First-principles data

According to r2SCAN, BaNiTe3 [Cmcm, orthorhombic] has a total magnetization of 0.00 μB per formula unit.
According to vdW-DF3-opt2, cubic Laves phase LuFe2 has a total magnetization of 2.85 μB per formula unit.
According to r²SCAN+rVV10, α-Al2O3 [R-3c, rhombohedral] has a total magnetization of 0.00 μB per formula unit.
At the PBE level, DyRu2B2 [Fddd, orthorhombic] (remark: 4f moments left out) shows a total magnetization of 0.00 μB per formula unit.
At the r²SCAN+rVV10 level, CaY2Po4 [P2/m, monoclinic] shows a total magnetization of 0.00 μB per formula unit.
According to HSE06, PdNi [Pm-3m, cubic] (remark: another spin order may be lower) has a total magnetization of 1.27 μB per formula unit.
According to r2SCAN, LiAuIn4 [P4/nbm, tetragonal] has a total magnetization of 0.00 μB per formula unit.
At the r²SCAN+rVV10 level, CdAl4Sb4S [R3m, rhombohedral] shows a total magnetization of 0.00 μB per formula unit.
At the r²SCAN-L level, RuTeF [P3m1, trigonal] (remark: another spin order may be lower) shows a total magnetization of 1.00 μB per formula unit.
According to HSE06, CsNa2BN2 [I4/mmm, tetragonal] has a total magnetization of 0.00 μB per formula unit.
At the PBEsol level, Mn4Pt2LiCu [C222, orthorhombic] shows a total magnetization of 0.24 μB per formula unit.
At the r2SCAN level, AlNb(P2O7)2 [P21] shows a total magnetization of 0.00 μB per formula unit.
According to r2SCAN, BaSi3 [I4/mmm, tetragonal] has a total magnetization of 0.00 μB per formula unit.
At the r2SCAN level, KLi4Eu2Sb4 [Immm] shows a total magnetization of 0.00 μB per formula unit.
According to r²SCAN+U, KPb2MgZnV3O12 [Cc, monoclinic] has a total magnetization of 0.00 μB per formula unit.
At the r2SCAN level, FeCo4Al [P3m1] shows a total magnetization of 9.68 μB per formula unit.
According to r²SCAN+U, Mg30CrVO32 [P4/mmm] has a total magnetization of 1.00 μB per formula unit.
According to r2SCAN, Bi2Mg4O9 [R-3c, rhombohedral] has a total magnetization of 0.00 μB per formula unit.
According to PBEsol, Sc2WC2 [C2/m, monoclinic] has a total magnetization of 0.00 μB per formula unit.
According to r2SCAN, BaCaF4 [Pnma, orthorhombic] has a total magnetization of 0.00 μB per formula unit.
According to r²SCAN+U, MgMn2MoO6 [R3] has a total magnetization of 0.00 μB per formula unit.
According to r2SCAN, RbZn4SbAs2 [P4/nmm, tetragonal] has a total magnetization of 0.00 μB per formula unit.
At the r²SCAN+rVV10 level, FeNb4Te4 [Ibam, orthorhombic] (remark: the magnetic order is undecided) shows a total magnetization of 0.00 μB per formula unit.
According to PBEsol, Sc2TiIrPt2 [P4mm, tetragonal] has a total magnetization of 0.00 μB per formula unit.
At the r²SCAN+rVV10 level, CoGaNbS4 [Pm, monoclinic] shows a total magnetization of 0.00 μB per formula unit.
At the r²SCAN+rVV10 level, Li(NH3)Cl [Pmn21, orthorhombic] shows a total magnetization of 0.00 μB per formula unit.
At the r²SCAN+U level, TlCoSbF6 [P3, trigonal] shows a total magnetization of 3.00 μB per formula unit.
At the r²SCAN+D4 level, Sb6As2Te3 [R-3m, rhombohedral] shows a total magnetization of 0.00 μB per formula unit.
At the r2SCAN level, VZn2Ga [P4/mmm, tetragonal] shows a total magnetization of 0.00 μB per formula unit.
At the r²SCAN+rVV10 level, Co5Cu7 [Cmmm] (remark: another spin order may be lower) shows a total magnetization of 9.24 μB per formula unit.
At the HSE06 level, AgNi2AlO4 [I-42m, tetragonal] (remark: another spin order may be lower) shows a total magnetization of 4.0 μB per formula unit.
At the HSE06+D3 level, Ag2PdO2 [Immm, orthorhombic] shows a total magnetization of 0.00 μB per formula unit.